Simulation summary

* (0001) CaPTe3 surface (R-3, no. 148): r²SCAN+rVV10 surface energy σ 0.12 J/m2
* (10-13) BiCrTeO6 surface (P-31c, no. 163): r²SCAN surface energy σ 1.01 J/m2
* (01-12) Li3ScP2 surface (P-3m1, no. 164): r²SCAN surface energy σ 0.83 J/m2
* (10-11) Fe2UO6 surface (P-31m, no. 162): r²SCAN surface energy σ 0.97 J/m2
* (11-20) PdNiIn2Bi surface (P3m1, no. 156), t_film = 8.9 Å: GGA-PBEsol surface energy σ 0.79 J/m2
* (201) YPtGe surface (Pnma, no. 62): r²SCAN surface energy σ 1.39 J/m2
* NbRhNi (Amm2), (010) surface, 5.4 Å film: HSEsol (remark: doubtful: it includes the strain energy of another functional's geometry) surface energy σ 2.95 J/m2
* Nd2Co2In (P4/mbm), (100) surface: r²SCAN surface energy σ 1.14 J/m2
* (001) BaAgCuSiTe4 surface (I-4, no. 82): r²SCAN surface energy σ 0.25 J/m2
* (110) CoSbTe surface (P213, no. 198), non-spin-polarized: r²SCAN surface energy σ 1.08 J/m2
* (210) Mg2Cd2TeSe3 surface (C2, no. 5): r²SCAN+rVV10 surface energy σ 0.51 J/m2
* (100) ZrAs surface (Fm-3m, no. 225), top layer ZrAs, then ZrAs: r²SCAN surface energy σ 0.66 J/m2
* (110) ErTl surface (Pm-3m, no. 221), t_film = 5.3 Å: GGA-PBEsol surface energy σ 0.83 J/m2
* (112) YNiGa4 surface (Cmcm, no. 63), top layer Ga, then Ni: r²SCAN surface energy σ 1.07 J/m2
* (100) Ga2Al3As3Sb2 surface (Imm2, no. 44), t_film = 8.3 Å: optB86b-vdW (remark: doubtful: it includes the strain energy of another functional's geometry) surface energy σ 0.75 J/m2
* (10-4) Tc3CoRu9 surface (Pm, no. 6): r²SCAN surface energy σ 2.49 J/m2
* (11-1) ZnI2Cl surface (C2, no. 5): r²SCAN surface energy σ 0.13 J/m2
* (031) Pb4Zr3TiO12 surface (Pm, no. 6): r²SCAN surface energy σ 0.97 J/m2
* (100) Pt2Al3Si surface (Pmma, no. 51): r²SCAN surface energy σ 1.54 J/m2
* Gd2SiO5 (C2/c), (001) surface, ending in Gd over O: r²SCAN surface energy σ 1.26 J/m2
* (0001) Hf3Nb2Ga3 surface (P63/mcm, no. 193): r²SCAN surface energy σ 2.28 J/m2
* SnI2 (C2/m), (201) surface, ending in I over I and Sn: r²SCAN+rVV10 surface energy σ 0.16 J/m2
* (011) TiTa2C3 surface (Immm, no. 71), top layer a half-occupied layer of Ti, then C: r²SCAN surface energy σ 2.95 J/m2
* Hf3Zn3N (Fd-3m), (100) surface: GGA-PBEsol surface energy σ 2.15 J/m2